{"compound": "YScSi2O7", "space_group": "C2", "method": "PBEsol", "Y–neighbour distance averaged over the 6 closest atoms [Å]": 2.266, "Sc–neighbour distance averaged over the 6 closest atoms [Å]": 2.114}